- hexagonal Sr5(AsO4)3Cl (P6_3/m): r2SCAN r.m.s. amplitude of thermal vibration of Sr along the c-axis at T = 298 K 0.082 Å, rms displacement of Sr perpendicular to c at 298 K 0.101 Å, r.m.s. amplitude of thermal vibration of As along the c-axis at T = 298 K 0.079 Å, rms displacement of As perpendicular to c at 298 K 0.079 Å, r.m.s. amplitude of thermal vibration of O along the c-axis at T = 298 K 0.116 Å, rms displacement of O perpendicular to c at 298 K 0.126 Å
- tetragonal Cu2MnGaSe4 (I-4): r2SCAN r.m.s. amplitude of thermal vibration of Se along the c-axis at T = 298 K 0.106 Å, rms displacement of Se perpendicular to c at 298 K 0.106 Å
- Ni3Sn4 (C2/m): r2SCAN root-mean-square displacement of nickel atoms along a at 298 K 0.086 Å, Ni rms displacement from equilibrium along b, ⟨u_b²⟩^(1/2), at 298 K 0.081 Å, r.m.s. amplitude of thermal vibration of Ni along the c-axis at T = 298 K 0.081 Å, root-mean-square displacement of tin atoms along a at 298 K 0.079 Å, Sn rms displacement from equilibrium along b, ⟨u_b²⟩^(1/2), at 298 K 0.082 Å, r.m.s. amplitude of thermal vibration of Sn along the c-axis at T = 298 K 0.078 Å
- monoclinic Ba2SiO2S2 (P2_1/m): r2SCAN root-mean-square displacement of barium atoms along a at 298 K 0.103 Å, Ba rms displacement from equilibrium along b, ⟨u_b²⟩^(1/2), at 298 K 0.098 Å, r.m.s. amplitude of thermal vibration of Ba along the c-axis at T = 298 K 0.100 Å, root-mean-square displacement of silicon atoms along a at 298 K 0.085 Å, Si rms displacement from equilibrium along b, ⟨u_b²⟩^(1/2), at 298 K 0.087 Å, r.m.s. amplitude of thermal vibration of Si along the c-axis at T = 298 K 0.092 Å
- hexagonal K3GdSi2O7 (P6_3/mcm): r2SCAN r.m.s. amplitude of thermal vibration of O along the c-axis at T = 298 K 0.122 Å, rms displacement of O perpendicular to c at 298 K 0.123 Å
- monoclinic GaIrS3 (P2_1/m): r2SCAN+rVV10 root-mean-square displacement of gallium atoms along a at 298 K 0.078 Å, Ga rms displacement from equilibrium along b, ⟨u_b²⟩^(1/2), at 298 K 0.086 Å, r.m.s. amplitude of thermal vibration of Ga along the c-axis at T = 298 K 0.129 Å, root-mean-square displacement of iridium atoms along a at 298 K 0.065 Å, Ir rms displacement from equilibrium along b, ⟨u_b²⟩^(1/2), at 298 K 0.061 Å, r.m.s. amplitude of thermal vibration of Ir along the c-axis at T = 298 K 0.076 Å
- orthorhombic BaZn2O3 (Immm): r2SCAN root-mean-square displacement of oxygen atoms along a at 298 K 0.090 Å, O rms displacement from equilibrium along b, ⟨u_b²⟩^(1/2), at 298 K 0.090 Å, r.m.s. amplitude of thermal vibration of O along the c-axis at T = 298 K 0.086 Å
- orthorhombic LaNi2AsN (Cmcm): r2SCAN root-mean-square displacement of arsenic atoms along a at 298 K 0.066 Å, As rms displacement from equilibrium along b, ⟨u_b²⟩^(1/2), at 298 K 0.065 Å, r.m.s. amplitude of thermal vibration of As along the c-axis at T = 298 K 0.070 Å, root-mean-square displacement of nitrogen atoms along a at 298 K 0.089 Å, N rms displacement from equilibrium along b, ⟨u_b²⟩^(1/2), at 298 K 0.071 Å, r.m.s. amplitude of thermal vibration of N along the c-axis at T = 298 K 0.085 Å
- triclinic AgCN4H4 (P-1): r2SCAN+rVV10 root-mean-square displacement of silver atoms along a at 298 K 0.169 Å, Ag rms displacement from equilibrium along b, ⟨u_b²⟩^(1/2), at 298 K 0.162 Å, r.m.s. amplitude of thermal vibration of Ag along the c-axis at T = 298 K 0.167 Å, root-mean-square displacement of carbon atoms along a at 298 K 0.128 Å, C rms displacement from equilibrium along b, ⟨u_b²⟩^(1/2), at 298 K 0.145 Å, r.m.s. amplitude of thermal vibration of C along the c-axis at T = 298 K 0.149 Å
- trigonal RhSi2O(PO4)3 (P321): r2SCAN r.m.s. amplitude of thermal vibration of O along the c-axis at T = 298 K 0.108 Å, rms displacement of O perpendicular to c at 298 K 0.108 Å
- monoclinic La2CoInO6 (P2_1/c): r2SCAN+U root-mean-square displacement of lanthanum atoms along a at 298 K 0.071 Å, La rms displacement from equilibrium along b, ⟨u_b²⟩^(1/2), at 298 K 0.074 Å, r.m.s. amplitude of thermal vibration of La along the c-axis at T = 298 K 0.071 Å, root-mean-square displacement of cobalt atoms along a at 298 K 0.054 Å, Co rms displacement from equilibrium along b, ⟨u_b²⟩^(1/2), at 298 K 0.055 Å, r.m.s. amplitude of thermal vibration of Co along the c-axis at T = 298 K 0.054 Å
- monoclinic Rb2YBiSe4 (P2/m): r2SCAN+rVV10 root-mean-square displacement of rubidium atoms along a at 298 K 0.137 Å, Rb rms displacement from equilibrium along b, ⟨u_b²⟩^(1/2), at 298 K 0.135 Å, r.m.s. amplitude of thermal vibration of Rb along the c-axis at T = 298 K 0.122 Å, root-mean-square displacement of yttrium atoms along a at 298 K 0.097 Å, Y rms displacement from equilibrium along b, ⟨u_b²⟩^(1/2), at 298 K 0.092 Å, r.m.s. amplitude of thermal vibration of Y along the c-axis at T = 298 K 0.102 Å
- tetragonal Ti5CuSb2 (I4/mcm): r2SCAN r.m.s. amplitude of thermal vibration of Ti along the c-axis at T = 298 K 0.082 Å, rms displacement of Ti perpendicular to c at 298 K 0.080 Å, r.m.s. amplitude of thermal vibration of Cu along the c-axis at T = 298 K 0.075 Å, rms displacement of Cu perpendicular to c at 298 K 0.087 Å, r.m.s. amplitude of thermal vibration of Sb along the c-axis at T = 298 K 0.083 Å, rms displacement of Sb perpendicular to c at 298 K 0.068 Å
- CH5ClNO3PZn (P21/c): r2SCAN+rVV10 root-mean-square displacement of phosphorus atoms along a at 298 K 0.104 Å, P rms displacement from equilibrium along b, ⟨u_b²⟩^(1/2), at 298 K 0.105 Å, r.m.s. amplitude of thermal vibration of P along the c-axis at T = 298 K 0.116 Å, root-mean-square displacement of oxygen atoms along a at 298 K 0.141 Å, O rms displacement from equilibrium along b, ⟨u_b²⟩^(1/2), at 298 K 0.129 Å, r.m.s. amplitude of thermal vibration of O along the c-axis at T = 298 K 0.152 Å
- α-NaFeO2 (R-3m): r2SCAN+U r.m.s. amplitude of thermal vibration of Na along the c-axis at T = 298 K 0.083 Å, rms displacement of Na perpendicular to c at 298 K 0.091 Å, r.m.s. amplitude of thermal vibration of Fe along the c-axis at T = 298 K 0.071 Å, rms displacement of Fe perpendicular to c at 298 K 0.062 Å, r.m.s. amplitude of thermal vibration of O along the c-axis at T = 298 K 0.072 Å, rms displacement of O perpendicular to c at 298 K 0.070 Å
- orthorhombic BaGa2Te2Se2 (Cccm): r2SCAN+rVV10 root-mean-square displacement of barium atoms along a at 298 K 0.151 Å, Ba rms displacement from equilibrium along b, ⟨u_b²⟩^(1/2), at 298 K 0.109 Å, r.m.s. amplitude of thermal vibration of Ba along the c-axis at T = 298 K 0.128 Å, root-mean-square displacement of gallium atoms along a at 298 K 0.097 Å, Ga rms displacement from equilibrium along b, ⟨u_b²⟩^(1/2), at 298 K 0.131 Å, r.m.s. amplitude of thermal vibration of Ga along the c-axis at T = 298 K 0.125 Å
- tetragonal RbCaAs (P4/nmm): r2SCAN+rVV10 r.m.s. amplitude of thermal vibration of Rb along the c-axis at T = 298 K 0.147 Å, rms displacement of Rb perpendicular to c at 298 K 0.202 Å, r.m.s. amplitude of thermal vibration of Ca along the c-axis at T = 298 K 0.137 Å, rms displacement of Ca perpendicular to c at 298 K 0.105 Å, r.m.s. amplitude of thermal vibration of As along the c-axis at T = 298 K 0.125 Å, rms displacement of As perpendicular to c at 298 K 0.114 Å
- YNi2B2C (I4/mmm): r2SCAN r.m.s. amplitude of thermal vibration of Y along the c-axis at T = 298 K 0.083 Å, rms displacement of Y perpendicular to c at 298 K 0.060 Å, r.m.s. amplitude of thermal vibration of Ni along the c-axis at T = 298 K 0.069 Å, rms displacement of Ni perpendicular to c at 298 K 0.065 Å, r.m.s. amplitude of thermal vibration of B along the c-axis at T = 298 K 0.081 Å, rms displacement of B perpendicular to c at 298 K 0.078 Å
- orthorhombic BaAl2Se2S2 (Cccm): r2SCAN+rVV10 root-mean-square displacement of barium atoms along a at 298 K 0.137 Å, Ba rms displacement from equilibrium along b, ⟨u_b²⟩^(1/2), at 298 K 0.102 Å, r.m.s. amplitude of thermal vibration of Ba along the c-axis at T = 298 K 0.110 Å, root-mean-square displacement of aluminum atoms along a at 298 K 0.085 Å, Al rms displacement from equilibrium along b, ⟨u_b²⟩^(1/2), at 298 K 0.113 Å, r.m.s. amplitude of thermal vibration of Al along the c-axis at T = 298 K 0.113 Å
- monoclinic Ba2Cu2Cd2S5 (C2/m): r2SCAN root-mean-square displacement of barium atoms along a at 298 K 0.107 Å, Ba rms displacement from equilibrium along b, ⟨u_b²⟩^(1/2), at 298 K 0.093 Å, r.m.s. amplitude of thermal vibration of Ba along the c-axis at T = 298 K 0.125 Å, root-mean-square displacement of copper atoms along a at 298 K 0.159 Å, Cu rms displacement from equilibrium along b, ⟨u_b²⟩^(1/2), at 298 K 0.123 Å, r.m.s. amplitude of thermal vibration of Cu along the c-axis at T = 298 K 0.139 Å
- monoclinic GaAl3N4 (Pm): r2SCAN root-mean-square displacement of gallium atoms along a at 298 K 0.057 Å, Ga rms displacement from equilibrium along b, ⟨u_b²⟩^(1/2), at 298 K 0.055 Å, r.m.s. amplitude of thermal vibration of Ga along the c-axis at T = 298 K 0.055 Å, root-mean-square displacement of aluminum atoms along a at 298 K 0.057 Å, Al rms displacement from equilibrium along b, ⟨u_b²⟩^(1/2), at 298 K 0.055 Å, r.m.s. amplitude of thermal vibration of Al along the c-axis at T = 298 K 0.055 Å
- Gd2Ti4O11 (C2/c): r2SCAN root-mean-square displacement of gadolinium atoms along a at 298 K 0.076 Å, Gd rms displacement from equilibrium along b, ⟨u_b²⟩^(1/2), at 298 K 0.071 Å, r.m.s. amplitude of thermal vibration of Gd along the c-axis at T = 298 K 0.068 Å, root-mean-square displacement of titanium atoms along a at 298 K 0.070 Å, Ti rms displacement from equilibrium along b, ⟨u_b²⟩^(1/2), at 298 K 0.064 Å, r.m.s. amplitude of thermal vibration of Ti along the c-axis at T = 298 K 0.069 Å
- chalcopyrite-type CuPN2: r2SCAN r.m.s. amplitude of thermal vibration of Cu along the c-axis at T = 298 K 0.100 Å, rms displacement of Cu perpendicular to c at 298 K 0.087 Å, r.m.s. amplitude of thermal vibration of P along the c-axis at T = 298 K 0.052 Å, rms displacement of P perpendicular to c at 298 K 0.052 Å, r.m.s. amplitude of thermal vibration of N along the c-axis at T = 298 K 0.064 Å, rms displacement of N perpendicular to c at 298 K 0.062 Å
- monoclinic lanthanum yttriate (LaYO3) (P2_1/m): r2SCAN root-mean-square displacement of lanthanum atoms along a at 298 K 0.074 Å, La rms displacement from equilibrium along b, ⟨u_b²⟩^(1/2), at 298 K 0.068 Å, r.m.s. amplitude of thermal vibration of La along the c-axis at T = 298 K 0.082 Å, root-mean-square displacement of yttrium atoms along a at 298 K 0.079 Å, Y rms displacement from equilibrium along b, ⟨u_b²⟩^(1/2), at 298 K 0.069 Å, r.m.s. amplitude of thermal vibration of Y along the c-axis at T = 298 K 0.069 Å
- tetragonal BiNiSbO6 (P4_2nm): r2SCAN+U r.m.s. amplitude of thermal vibration of Bi along the c-axis at T = 298 K 0.050 Å, rms displacement of Bi perpendicular to c at 298 K 0.060 Å, r.m.s. amplitude of thermal vibration of Ni along the c-axis at T = 298 K 0.057 Å, rms displacement of Ni perpendicular to c at 298 K 0.069 Å, r.m.s. amplitude of thermal vibration of Sb along the c-axis at T = 298 K 0.050 Å, rms displacement of Sb perpendicular to c at 298 K 0.058 Å
- monoclinic Ag2NiPdO4 (P2/m): r2SCAN+U root-mean-square displacement of silver atoms along a at 298 K 0.107 Å, Ag rms displacement from equilibrium along b, ⟨u_b²⟩^(1/2), at 298 K 0.104 Å, r.m.s. amplitude of thermal vibration of Ag along the c-axis at T = 298 K 0.092 Å, root-mean-square displacement of nickel atoms along a at 298 K 0.067 Å, Ni rms displacement from equilibrium along b, ⟨u_b²⟩^(1/2), at 298 K 0.069 Å, r.m.s. amplitude of thermal vibration of Ni along the c-axis at T = 298 K 0.094 Å
- LaCuSe2 (P2/m): r2SCAN+rVV10 root-mean-square displacement of lanthanum atoms along a at 298 K 0.109 Å, La rms displacement from equilibrium along b, ⟨u_b²⟩^(1/2), at 298 K 0.082 Å, r.m.s. amplitude of thermal vibration of La along the c-axis at T = 298 K 0.092 Å, root-mean-square displacement of copper atoms along a at 298 K 0.109 Å, Cu rms displacement from equilibrium along b, ⟨u_b²⟩^(1/2), at 298 K 0.127 Å, r.m.s. amplitude of thermal vibration of Cu along the c-axis at T = 298 K 0.144 Å
- orthorhombic distrontium stannate (Sr2SnO4) (Pbam): r2SCAN root-mean-square displacement of oxygen atoms along a at 298 K 0.080 Å, O rms displacement from equilibrium along b, ⟨u_b²⟩^(1/2), at 298 K 0.080 Å, r.m.s. amplitude of thermal vibration of O along the c-axis at T = 298 K 0.079 Å
- SmSI (R-3m): r2SCAN+rVV10 r.m.s. amplitude of thermal vibration of Sm along the c-axis at T = 298 K 0.119 Å, rms displacement of Sm perpendicular to c at 298 K 0.108 Å, r.m.s. amplitude of thermal vibration of S along the c-axis at T = 298 K 0.120 Å, rms displacement of S perpendicular to c at 298 K 0.110 Å, r.m.s. amplitude of thermal vibration of I along the c-axis at T = 298 K 0.118 Å, rms displacement of I perpendicular to c at 298 K 0.135 Å
- rhombohedral MnIrS3 (R-3): r2SCAN r.m.s. amplitude of thermal vibration of Mn along the c-axis at T = 298 K 0.095 Å, rms displacement of Mn perpendicular to c at 298 K 0.084 Å, r.m.s. amplitude of thermal vibration of Ir along the c-axis at T = 298 K 0.076 Å, rms displacement of Ir perpendicular to c at 298 K 0.066 Å, r.m.s. amplitude of thermal vibration of S along the c-axis at T = 298 K 0.083 Å, rms displacement of S perpendicular to c at 298 K 0.078 Å
- orthorhombic V3GaN (Cmcm): r2SCAN root-mean-square displacement of vanadium atoms along a at 298 K 0.059 Å, V rms displacement from equilibrium along b, ⟨u_b²⟩^(1/2), at 298 K 0.078 Å, r.m.s. amplitude of thermal vibration of V along the c-axis at T = 298 K 0.067 Å, root-mean-square displacement of gallium atoms along a at 298 K 0.082 Å, Ga rms displacement from equilibrium along b, ⟨u_b²⟩^(1/2), at 298 K 0.064 Å, r.m.s. amplitude of thermal vibration of Ga along the c-axis at T = 298 K 0.065 Å
- orthorhombic indium(II) sulfide (InS) (Pnnm): r2SCAN root-mean-square displacement of indium atoms along a at 298 K 0.135 Å, In rms displacement from equilibrium along b, ⟨u_b²⟩^(1/2), at 298 K 0.100 Å, r.m.s. amplitude of thermal vibration of In along the c-axis at T = 298 K 0.111 Å, root-mean-square displacement of sulfur atoms along a at 298 K 0.127 Å, S rms displacement from equilibrium along b, ⟨u_b²⟩^(1/2), at 298 K 0.101 Å, r.m.s. amplitude of thermal vibration of S along the c-axis at T = 298 K 0.105 Å